DFT results

When a (113)-oriented LiNi2Cu3 surface [No. 99] is calculated with RPBE (remark: relaxed again to a volume 9% larger than its try's), the oxygen adsorption energy calculated with the RPBE functional is -0.021 eV.
We ran RPBE on the (31-1) surface of Ti2W2C3 [C2/m] and found that its oxygen adsorption energy calculated with the RPBE functional is -0.88 eV, its carbon adsorption energy calculated with the RPBE functional is 0.65 eV and its RPBE adsorption energy difference E_ads(C) − E_ads(O) is 1.529 eV.
When a (0001)-oriented TaPd8Cu6 surface [No. 162] (slab: large) is calculated with RPBE, the oxygen adsorption energy calculated with the RPBE functional is 1.78 eV, the *OH adsorption energy ΔE from RPBE is 1.10 eV and the RPBE adsorption energy of O relative to that of OH is 0.69 eV.
We ran RPBE on a (100)-oriented spinel CuRh2S4 surface and found that its oxygen adsorption energy calculated with the RPBE functional is 1.308 eV, its *OOH adsorption energy ΔE from RPBE is 4.11 eV and its RPBE adsorption energy of O relative to that of OOH is -2.80 eV.